* PbSeO₃ (space group R3m): DD-r2SCANH with spin-orbit coupling smallest vertical gap relative to the band gap Eg, both from DD-r2SCANH 0.00 eV
* BaCdSe2 (space group Pnma): DD-r2SCANH with spin-orbit coupling smallest vertical gap relative to the band gap Eg, both from DD-r2SCANH 0.00 eV
* Li2CaSiO4 (space group I-42m): DD-r2SCANH smallest vertical gap relative to the band gap Eg, both from DD-r2SCANH 0.50 eV
* W₃Mo₃S₂₀ (space group Pm): DD-r2SCANH with spin-orbit coupling smallest vertical gap relative to the band gap Eg, both from DD-r2SCANH 0.12 eV